When Ni2Si (Pnma) is measured, the linear thermal expansion coefficient is 16.5 10⁻⁶/K (298 K).
Task: estimate the r2SCAN result for Ni2Si (dinickel silicide) (space group Pnma, orthorhombic).
Answer: average linear thermal expansion coefficient at 300 K 10.9 ppm/K, mean coefficient of linear thermal expansion from 300 to 1000 K 11.8 ppm/K, fully quasi-harmonic thermal expansion coefficient at 300 K 11.6 ppm/K, mean Gruneisen coefficient γ(300 K) 1.93, thermal pressure coefficient at 300 K 6.7 MPa/K and zero-point volume expansion 0.57 % of volume

Task: estimate the vdW-DF result for the neutral H interstitial in TiPtSe3Te (space group P3m1, trigonal) (24-atom cell, chemical potentials of the pure elements) (remark: doubtful: it includes the strain energy of another functional's geometry).
Answer: E_f 1.21 eV

Q: What does r²SCAN+rVV10 give for Sn2P2S6 (tin hypothiodiphosphate) (space group C2/m, monoclinic)?
A: The average Bader volume per Sn atom is 24.4 Å3, the average Bader volume per P atom is 10.8 Å3 and the average Bader volume per S atom is 30.6 Å3.

Q: What does r2SCAN give for Pd2Cu11Zn7 (space group I4/mmm, tetragonal)?
A: The crystal density is 9.10 g/cm3, the E_hull (compound itself excluded from the hull) is 15 meV/atom, the E_coh per atom is 3.23 eV per atom and the density of states at the Fermi energy is 0.27 per eV per atom.